Calculated properties

Formula & Symmetry & Case & Functional & Remark & Result \\
\hline
Co3Pt & I4/mmm & - & DFT (r2SCAN) & metallic, and in good metals electrons carry most of the heat & bulk over shear modulus 2.47; longitudinal sound speed 5.03 km/s; transverse sound speed 2.58 km/s; mean sound speed 2.89 km/s; Debye temperature 375 K; minimum lattice thermal conductivity 1.1 W/(m K) \\
Al2Ni9Ta & P4/mmm & - & DFT (r2SCAN) & - & electrons per atom (filled shells, Ta 5d) 4.1; band centre from the Fermi level (filled shells, Ta 5d) -3.68 eV; electrons per atom (filled shells, Ni 3d) 8.9; band centre from the Fermi level (filled shells, Ni 3d) -2.10 eV; electrons per atom (filled shells, Al 3p) 2.4; band centre from the Fermi level (filled shells, Al 3p) -4.31 eV \\
CdLa2N & Cmcm & - & DFT (r2SCAN) & - & net magnetic moment 0.00 μB/atom \\
MnYMg14 & P-6m2 & Li substituting for Mg (Li(Mg)) (next to 12 Mg), 1 out of 42 & DFT (PBEsol) & - & density of states within about 0.4 eV of the Fermi level 0.565 states/eV per atom; spin polarisation near the Fermi level -17.71 %; net spin moment of the cell 13.07 μB; largest spin moment on one atom 4.007 μB \\
InAgAuMg & F-43m & - & SCAN & - & volume 18.2 Å³/atom \\
Al2NiSc3 & P4/mmm & - & DFT (r2SCAN) & - & mean Bader basin volume (Sc) 11.9 Å³; mean Bader basin volume (Ni) 21.9 Å³; mean Bader basin volume (Al) 25.3 Å³ \\
Y3ThRu4 & R-3m & - & DFT (r2SCAN) & - & volume 20.1 Å³/atom \\
InPt3(0001) slab & P63/mmc & 9.2 Å thick & DFT (r2SCAN) & - & density of states within about 0.2 eV of the Fermi level 1.024 states/eV per atom \\
FeHf4C3 & P63/mmc & double counting: fixed, bands: r2scan, kelvin: 600 & r2SCAN+DMFT at 600 K with a fixed double counting & - & magnetic ions' share of the states at the poorer edge of the gap by DMFT, taken as 0 if there is no gap or a wide band sets it 0.00 % \\
Ag5Na3F8 & R-3m & - & DFT (r2SCAN) & - & electron mass (in the ab plane) 0.52 m_e; electron mass (along c) 0.51 m_e \\
PdCr2Te6 & P-31m & under uniaxial strain of +0.5% in the [11-20] direction & rev-vdW-DF2 & - & net magnetic moment 0.56 μB/atom \\
PbCuEr & P63mc & - & DFT (r2SCAN) & - & interband ε2 (3 eV) 13; interband ε2 (5 eV) 9.6 \\
Sr2CaTi3O9 & Fmm2 & - & DFT (r2SCAN) & - & nearest neighbours (Ti–O) 1.91 Å; nearest neighbours (Ca–O) 2.44 Å; nearest neighbours (Sr–O) 2.54 Å \\
MnRh2Si & P4/mmm & - & DFT (r2SCAN) & - & volume 13.2 Å³/atom \\
C2/m TaAs2(20-1) on Fm-3m Li2S(111) & - & - & r2SCAN+rVV10 with HSE06 band edges & this method failed a lab check: a barrier's change between two metals on one substrate & electron barrier 3.30 eV; hole barrier 1.02 eV \\
Ti2CaO4 & Pmmn & - & r2SCAN+U & - & gap slope with pressure -30.9 meV/GPa; calculated gap slope with log volume 3.85 eV; calculated least direct gap slope with log volume 1.27 eV; log moment slope with log volume 0.33; hydrostatic bulk modulus 125 GPa \\
SnMg4Se6 & Cc & Mg on the Sn site (Mg(Sn)) & DD-RSH-CAM & further charges may be stable & transition level above valence band (0/-2) 1.84 eV; transition level below conduction band (0/-2) 1.49 eV \\
HgMg2Se3 & Cc & vacancy on the Se sublattice (V(Se)), Wyck. 4a, frac. coords. 0.37 0.09 0.12, most defect-favoring growth limit & r2SCAN+rVV10 with HSE06 band edges & - & formation energy with Fermi level at valence band top (charge +2) -0.19 eV; formation energy with Fermi level at valence band top (charge 0) 1.93 eV; formation energy with Fermi level at valence band top (charge -1) 4.03 eV; formation energy with Fermi level at valence band top (charge -2) 5.92 eV \\
double perovskite MoCaSr2O6 & - & - & DFT (r2SCAN) & - & mean electron effective mass 1.20 m_e \\
NiCoO3 & R-3 & - & DFT (r2SCAN) & - & bulk modulus 241 GPa \\
Al3In2P4Sb(11-20) slab & R3m & 8.2 Å thick & sX-LDA & - & surface ionization energy 5.53 eV \\
GaFeGe & Fddd & - & DFT (r2SCAN) & metallic, and in good metals electrons carry most of the heat & bulk over shear modulus 1.49; longitudinal sound speed 5.13 km/s; transverse sound speed 3.05 km/s; mean sound speed 3.38 km/s; Debye temperature 414 K; minimum lattice thermal conductivity 1.1 W/(m K) \\
Cs3SeO4F & P-43m & - & SevenNet-0 (machine-learned potential) & - & shear modulus (Hill average) 9.03 GPa; Young's modulus (Hill average) 23.61 GPa; elastic constant C11 30.82 GPa; elastic constant C12 15.21 GPa; elastic constant C44 9.95 GPa; Poisson's ratio (Hill average) 0.307 \\
Ti5Sb3 & Pnma & - & DFT (r2SCAN) & - & states at the Fermi level 0.70 per eV per atom \\